Computed values

cobalt hydroxychloride [C2/m] (at 300 K) was studied in r2SCAN+U, where its a-axis lattice thermal conductivity equals 5.0 W/m·K, its LTC along the b-axis equals 4.0 W/m·K and its phonon thermal conductivity parallel to c equals 4.5 W/m·K.

Within optB86b-vdW, PtCu4Ni2 [P-1] (remark: doubtful: it includes the strain energy of another functional's geometry) is found to have a formation energy from the elements of 0.0 eV atom⁻¹.

a-Si47Te53 was studied in r2SCAN+rVV10 (remark: a learned potential made the glass), where its density d equals 4.15 g/cm³.

Au2Zn2In [P4/mbm] was studied in DFT (r2SCAN), where its real permittivity ε′ at 633 nm equals -29 and its ε_2 at 633 nm equals 22.